Simulation summary

r²SCAN gives PdZrSb₂ (P4/nmm) a cell volume (8 atoms) of 170.1 Å³ and a volume per atom of 21.26 Å³.
r2SCAN+D3(BJ) gives Ga₄Se₃S (P3m1) a cell volume (16 atoms) of 379.1 Å³ and a volume per atom of 23.70 Å³.
PBEsol predicts that Na2LiOCl (P4/mmm) has a cell volume of 78.13 Å³ and a number of atoms in the cell of 5.
PBEsol gives Sc₆InGaN₈ (R3m) a cell volume (hexagonal axes) of 532.7 Å³ and a number of formula units Z of 3.
MS1 predicts that TiCu₂ (P6/mmm) has a cell volume (Z = 1) of 38.81 Å³.
LDA gives Si₂GeSn (R3m) a cell volume (hexagonal axes) of 281.1 Å³ and a number of atoms in the cell of 12.
r2SCAN+rVV10 gives Bi₂Ni₂S₅ (C2/m) a cell volume (36 atoms) of 708.8 Å³.
r²SCAN gives SrRh₂B₂ (Fddd) a cell volume of 603.2 Å³ and a number of atoms in the cell of 40.
r²SCAN predicts that Pt3AuHgIn (C2/m) has a cell volume of 824.6 Å³, a number of formula units Z of 8 and a volume per atom of 17.18 Å³.
r²SCAN predicts that Pd₇Au (Fm3̄m) has a cell volume (Z = 4) of 489.0 Å³.
PET-MAD-S 1.6 (machine-learned potential) gives Li₃Sn (Fm3̄m) a cell volume (16 atoms) of 281.9 Å³.
RPBE gives Na₂In₂GeSe₆ (Cc) a cell volume of 1433 Å³ and a number of atoms in the cell of 44.